{"compound": "Ca2PtSe", "space_group": "R-3m", "system": "at the lattice parameters of Ba2PtSe", "method": "DD-RSH-CAM", "calculated lowest direct band-gap energy E_dir [eV]": 1.720}
{"compound": "MgPb4Se5", "space_group": "C2/m", "method": "optPBE-vdW", "calculated lowest direct band-gap energy E_dir [eV]": 0.921}
{"compound": "SnSi5C6", "space_group": "P3m1", "method": "HSE", "calculated lowest direct band-gap energy E_dir [eV]": 3.425}
{"compound": "In6AlAs7", "space_group": "R3m", "system": "at the lattice parameters of In6AlP7", "method": "HSE", "calculated lowest direct band-gap energy E_dir [eV]": 1.202}